r²SCAN run on SrCa2Pt9 in R-3m finished: modulus of elasticity in shear = 66.3 GPa, elastic modulus (E) = 175 GPa, transverse contraction ratio = 0.32, density = 14.3 g/cm3, bulk modulus of elasticity = 161 GPa, universal anisotropy index A^U = 0.39
r²SCAN run on Al20ErV2 in Fd-3m finished: perceptual lightness L* = 85, redness (a*) = 0.00, CIELAB b* = 2, C* = 2
r²SCAN run on CrMg5Se6 in C2/m finished: energy above the convex hull = 45 meV atom⁻¹, cohesive energy Ec = 3.57 eV per atom, density = 4.41 g/cm3
HSE06 run on Zn3Ag in Cmmm, on the lattice of Cd3Ag (remark: without LO-TO splitting) finished: highest phonon wavenumber at q = 0 (without LO–TO splitting) = 79 cm-1
r²SCAN run on Ca3Al3N5 in P-1 finished: theoretical bandgap energy = 3.18 eV
r2SCAN+rVV10 run on Fr2NbRbTe4 in I-42m finished: average volume per atom = 46.6 Å^3/atom
WC run on In4Sb3Se in Cmmm finished: electronic density of states near the Fermi level (within about 0.2 eV) = 0.519 states/eV per atom
HSE06 run on As3Ca2Ge2P in C2 finished: average volume per atom = 25.1 Å^3/atom
N12 run on P3Y2Zr in I4/mmm, under biaxial strain of +0.5% in the (001) plane finished: electronic density of states near the Fermi level (within about 0.2 eV) = 0.251 states/eV per atom, strain energy per atom = 0.801 meV atom⁻¹, mean biaxial stress (tension positive) = 1.479 GPa
r2SCAN with spin–orbit coupling run on Fe3Ir in P4/mmm finished: spin magnetization μ₀M = 2.18 T
r²SCAN run on Sc6HfZr2 in C2/m finished: 3d-projected local density of states at the Fermi level per eV per scandium atom = 0.84, 5d-projected local density of states at the Fermi level per eV per hafnium atom = 1.15, 4d-projected local density of states at the Fermi level per eV per zirconium atom = 1.18
HSE06 run on Ce5Ta2O12 in C2/m finished: maximum absolute local magnetic moment on Ce (atomic-sphere integration) = 0.96 μ_B, maximum absolute local magnetic moment on Ta (atomic-sphere integration) = 0.17 μ_B
r²SCAN run on Al4InRhSc in P4/mmm finished: zz component of the Sc electric-field-gradient tensor in its principal axis system = -0.88 ×10²¹ V/m², EFG asymmetry (Sc) = 0.00, magnitude of the Sc quadrupole coupling constant = 4.68 MHz, position of the highest-frequency peak in the scandium NQR spectrum = 1.00 MHz, zz component of the Rh electric-field-gradient tensor in its principal axis system = 0.93 ×10²¹ V/m², EFG asymmetry (Rh) = 0.00
r²SCAN run on Ca2Ge2Pt in C2/m finished: average Ca Bader charge = 1.38 e, average Pt Bader charge = -1.37 e, average Ge Bader charge = -0.70 e
r²SCAN run on B2Fe3Ni3 in P2_1 finished: average atomic basin volume of iron from Bader analysis = 9.9 Å^3, average atomic basin volume of nickel from Bader analysis = 10.6 Å^3, average atomic basin volume of boron from Bader analysis = 7.8 Å^3
HSE06 with spin–orbit coupling run on Ba3CaSr2Te6 in C2/m, n-type conduction finished: Seebeck coefficient S at T = 900 K and doping concentration 1e+18 cm⁻³ = -623 μV K⁻¹, Seebeck coefficient S at T = 900 K and doping concentration 1e+19 cm⁻³ = -426 μV K⁻¹, Seebeck coefficient S at T = 900 K and doping concentration 1e+20 cm⁻³ = -233 μV K⁻¹, Seebeck coefficient S at T = 900 K and doping concentration 1e+21 cm⁻³ = -78 μV K⁻¹
r2SCAN+rVV10 run on RbTe2Y in P6_3/mmc, at T = 300 K finished: median phonon MFP for thermal transport = 16 nm, κ-weighted median phonon speed = 1.5 km s⁻¹, median phonon scattering time for heat-carrying modes = 11 ps
r2SCAN+rVV10 run on film of Al(111) (Fm-3m) on Co2AlSi2(0001) (P-3m1) finished: work of separation W_sep = 2.15 J/m^2, shortest distance across the interface = 2.40 Å, contact potential difference (CPD) = -0.946 eV
r2SCAN+rVV10 run on film of NbRh3(111) (Pm-3m) on PtCoO2(0001) (R-3m) finished: work of separation W_sep = 6.36 J/m^2, shortest distance across the interface = 2.71 Å, contact potential difference (CPD) = -0.40 eV
r²SCAN run on Ag5Ca6Sb in Immm finished: ρλ figure of merit along the worst transport axis = 33.1 ×10⁻¹⁶ Ω m²
r²SCAN run on AgS8Ta4 in P6_3/mmc finished: N(EF) including spin-orbit coupling = 0.41 per eV per atom
PBEsol+DMFT at 600 K with U = 4.7 eV and J = 0.1 eV run on Nb3TcO10 in I4/mmm, u: 4.7, j: 0.1, double counting: following, bands: pbesol, kelvin: 600 finished: spectral weight on magnetic ions normalised to the total at the poorer edge of the DMFT energy gap, assigned 0 if there is no gap or a broad band sets it = 0.00 %
r2SCAN+U run on CoCs2F4 in I4/mmm finished: magnetic moment = 0.00 μB/atom
PBEsol run on PtRh2Ti4 in R-3m finished: Debye temperature derived from elastic moduli = 292.9 K